First-principles data

r2SCAN+rVV10 and r2SCAN run on AgAlSiTe₄ [I4̄, no. 82] finished: C11 = 50.7 GPa, C12 = 22.7 GPa, C13 = 29.7 GPa, C33 = 51.9 GPa, C44 = 27.1 GPa, C66 = 25.7 GPa
DFT (r2SCAN) run on AuGe₄La₂Rh₃ [P4̄m2, no. 115] finished: C11 = 183 GPa, C12 = 78.7 GPa, C13 = 119 GPa, C33 = 180 GPa, C44 = 51.4 GPa, C66 = 3.0 GPa